formula; symmetry; case; theory; remark; result; experiment
Ce1 Co3 F12 Hg2; C2/m; -; r²SCAN+U; -; "first-neighbor distance r(Co–F) 2.02 Å; first-neighbor distance r(Ce–F) 2.16 Å; first-neighbor distance r(Hg–F) 2.36 Å"; -
Mn3B7O13F boracite; -; at T = 300 K; r²SCAN+U; -; "median mean free path of heat-carrying phonons 120 nm; v_median of heat-carrying phonons 4.3 km s⁻¹; median τ_ph (heat carriers) 19 ps"; -
Ga1 Ir1 O4; P21/c; -; r2SCAN meta-GGA; -; "d ln μ/d ln V of the magnetic moment μ 1.78; K 232 GPa"; -
La2 Mg1 O6 Pd1; R-3; -; r2SCAN meta-GGA; -; "ab-plane hole mass 3.5 m_0; hole mass parallel to the c-axis 2.2 m_0"; -
Au1 Ba1 La1 Se3; P21/m; -; r²SCAN+rVV10; -; "ΔE_hull 53 meV per atom; atomisation energy per atom 4.83 eV/atom; density ρ 6.65 g/cm^3; E_form (SOC) -1.762 eV/atom"; -
kyawthuite (BiSbO4); -; -; r2SCAN meta-GGA; -; "hole polaron binding energy (Fröhlich model) 249 meV; electron Fröhlich polaron binding energy 141 meV"; -
B4 Mn3; Immm; -; BEEF-vdW, with its ensemble's spread; -; ΔH_f -0.42 eV/atom; formation enthalpy -236.4 kJ/mol (orthorhombic, 298 K)
Ca1 Gd1 Ni2 Zn1; Imm2; -; r2SCAN meta-GGA; -; DOS at the Fermi level 0.41 per eV per atom; -
Fe1 Li4 O6 Zr1; C2; -; HSE06 hybrid DFT; -; largest unsigned sphere-projected magnetic moment among iron sites 3.32 μ_B; -
Ge3 P1 Si12 Zr8; Pmm2; -; r2SCAN meta-GGA; -; V/N 17.0 Å³ per atom; -
zinc-blende InP; F-43m; sodium at the indium position (Na_In), at the chemical potential limit most favorable to the defect; r²SCAN+rVV10 with HSE06 band edges; further charges may be stable; defect formation enthalpy with the Fermi energy at midgap 2.43 eV; -
Au2 Sc1 Y2; P4/mbm; -; r2SCAN meta-GGA; -; "principal EFG component V_zz at the Y site 3.39 ×10²¹ V/m²; η of the EFG at Y 0.93; principal EFG component V_zz at the Sc site 2.24 ×10²¹ V/m²; η of the EFG at Sc 0.00; magnitude of e²qQ/h at the Sc site 11.9 MHz; highest nuclear quadrupole resonance frequency of scandium 2.55 MHz"; -
Au1 Ca1 In2 Pt1; P4/nmm; -; r2SCAN meta-GGA; -; "reflectance (λ = 450 nm) 57 %; reflectance (λ = 550 nm) 71 %; reflectance (λ = 633 nm) 73 %; reflectance (λ = 650 nm) 75 %"; -
Cu1 Ga1 Hg2 Te4; Cm; with the lattice vectors of CuHg2InTe4; MACE-MPA-0 (machine-learned potential); -; frequency of the lowest Γ-point optical mode (negative values denote imaginary frequencies) 25.09 1/cm; -
Ba8Cr3N8; C2/m; -; r2SCAN meta-GGA; -; "shear elastic modulus 23.4 GPa; tensile modulus 60.4 GPa; Poisson ratio (ν) 0.29; density ρ 5.23 g/cm^3; K 46.6 GPa; elastic anisotropy (universal index) 0.23"; -
Cd1 Pu1 Sb2; P4/nmm; -; r²SCAN+rVV10; -; magnetic moment per atom 0.00 Bohr magnetons per atom; -
Fe3 Mn1 Nb2; P63/mmc; -; r2SCAN meta-GGA; -; "shear elastic modulus 91.0 GPa; tensile modulus 230 GPa; Poisson ratio (ν) 0.27; density ρ 8.22 g/cm^3; K 164 GPa; elastic anisotropy (universal index) 0.14"; -
Au1 K1 O2; Pmmm; -; GLLB-SC; -; theoretical offset of the lowest direct bandgap above the fundamental bandgap with the GLLB-SC functional 0.34 eV; -
Ag1 O8 Re2; P-1; -; HSE06 hybrid DFT; -; largest unsigned sphere-projected magnetic moment among silver sites 0.56 μ_B; -
Sr(SCN)2; C2/c; S on N's site, in equilibrium with the phases into which the crystal would decompose; r²SCAN with HSE06 band edges; -; defect formation enthalpy with the Fermi energy at midgap 2.06 eV; -
Cu9 Ni1 Pt2; Cmmm; neutral copper vacancy (V_Cu) (site 3 of 4), vs. pure elements, 24 atoms/cell; GGA-PBEsol; -; defect formation enthalpy ΔH_f 1.57 eV; -
Ir1 Rh1 Se3; R-3; spin polarization neglected; r²SCAN+rVV10; -; "density ρ 9.37 g/cm^3; atomisation energy per atom 4.72 eV/atom"; -
SmPtGa3; I-4m2; -; r2SCAN meta-GGA; -; V/N 18.5 Å³ per atom; -
Cs1 Ho1 Te3 Zn1; Cmcm; cell and ions relaxed in r2SCAN+rVV10; G0W0@HSE06; 4f levels left out; theoretical direct band gap 2.83 eV; band gap 2.12 eV (approximate value)
Ga2 S3; C2/m; -; r²SCAN+rVV10; -; "mean Bader atomic volume of gallium 12.4 Å³; mean Bader atomic volume of sulfur 28.8 Å³"; -
pyrochlore-type In2Si2O7; -; at T = 300 K; r2SCAN meta-GGA; -; "median mean free path of heat-carrying phonons 6.4 nm; v_median of heat-carrying phonons 3.4 km s⁻¹; median τ_ph (heat carriers) 1.9 ps"; -
O6 Pb1 Ti2; C2/m; -; r²SCAN+U; -; magnetic moment per atom 0.00 Bohr magnetons per atom; -
Mg4InGa3; P4/mmm; -; r2SCAN meta-GGA; -; "reflectance (λ = 450 nm) 74 %; reflectance (λ = 550 nm) 61 %; reflectance (λ = 633 nm) 95 %; reflectance (λ = 650 nm) 96 %"; -
Ni3 Pt1; Imm2; -; r2SCAN meta-GGA; -; "Im ε_inter at ħω = 3 eV 12; Im ε_inter at ħω = 5 eV 5.4"; -
Nb1 W4 (0001); R-3m; -; r2SCAN meta-GGA; -; surface energy per unit area 3.63 J m-2; -
Ca10 F2 O24 P3 V3; P-6; -; r²SCAN shifted to the HSE06 gap; -; "E_onset (direct absorption, α = 1/μm) 5.54 eV; theoretical onset energy in excess of the band gap E_g 0.02 eV; E_onset (direct absorption, α = 10/μm) 5.74 eV; α_direct at λ = 589 nm 0.00 per μm; ideal solar cell efficiency for a 0.5 μm thick absorber with direct absorption only 0.0 %"; -
LaAuAl; Imm2; -; r2SCAN meta-GGA; -; ΔH_f -0.82 eV/atom; -